DFT results

Formula & Space group & Method & Energy above hull (E$_{hull}$) [meV atom⁻¹] & Cohesive energy per atom [eV/atom] & N(E$_{F}$) [per eV per atom] & Unenhanced Sommerfeld coefficient γ [mJ/(mol K²)] & Crystallographic density D$_{x}$ [g/cm3] & ΔH$_{f}$ (incl. SOC) [eV/atom] \\
\hline
monoclinic Li$_{3}$PuTi$_{2}$S$_{6}$ & C2/m & r²SCAN & 40 & 4.61 & 0.21 & 6.0 & 4.25 & -1.692 \\